DFT results

1. 1L-WS2 in contact with In (001): r2SCAN+rVV10 with HSE06 band edges (remark: this method failed a lab check: a barrier's change between two contacts, against spectra) barrier height ΦBn 0.492 eV, barrier height ΦBp 1.575 eV